First-principles data

## β-calcium nitride
r2SCAN results
N NQCC (absolute value): 0.485 MHz
highest pure quadrupole resonance frequency of nitrogen: 0.364 MHz

## HgCd2Te2Se in #36, Hg vacancy
DD-RSH-CAM results
(2+/0) transition level below the conduction band: 1.05 eV
(0/2-) transition level above the valence band: 0.69 eV
(0/2-) transition level below the conduction band: 0.66 eV